Formula  Space group  Case  Method  Density of states within about 0.2 eV of the Fermi level [states/eV per atom]
Au₂PSe₄  I4̄2m  at the lattice parameters of Cu₂PSe₄  HSE06  0.618